{"compound": "Pd6Au5Al", "space_group": "Cmmm", "method": "r²SCAN", "energy above hull [meV/atom]": 7, "cohesive energy [eV/atom]": 4.06, "states at Fermi level [per eV per atom]": 0.27, "unenhanced Sommerfeld coefficient [mJ/(mol K²)]": 7.8, "density [g/cm³]": 14.34, "formation energy with spin-orbit coupling [eV/atom]": -0.287}
{"compound": "Ca₂Pt₃AgGa₄", "space_group": "P4̄m2", "method": "r²SCAN", "energy above hull [meV/atom]": 25, "cohesive energy [eV/atom]": 4.34, "states at Fermi level [per eV per atom]": 0.50, "unenhanced Sommerfeld coefficient [mJ/(mol K²)]": 11.8, "density [g/cm³]": 9.13, "formation energy with spin-orbit coupling [eV/atom]": -0.783}
{"compound": "Nb2RhPt9", "space_group": "P4/mmm", "method": "r²SCAN", "energy above hull [meV/atom]": 65, "cohesive energy [eV/atom]": 6.26, "states at Fermi level [per eV per atom]": 0.62, "unenhanced Sommerfeld coefficient [mJ/(mol K²)]": 17.6, "density [g/cm³]": 18.33, "formation energy with spin-orbit coupling [eV/atom]": -0.454}
{"compound": "Ta₄Nb₅Pd", "space_group": "P4/mmm", "method": "r²SCAN", "energy above hull [meV/atom]": 53, "cohesive energy [eV/atom]": 6.85, "states at Fermi level [per eV per atom]": 1.07, "unenhanced Sommerfeld coefficient [mJ/(mol K²)]": 25.3, "density [g/cm³]": 12.12, "formation energy with spin-orbit coupling [eV/atom]": -0.047}